crystal	space group	theory	result
α-Mn3O4	-	r2SCAN+U	largest altermagnetic splitting 0.19 eV; mean altermagnetic splitting 0.038 eV
Fe2TiO5	C2	r2SCAN+U	largest altermagnetic splitting 0.24 eV; mean altermagnetic splitting 0.053 eV; lead of the best altermagnetic order over the best other 5.8 meV per magnetic atom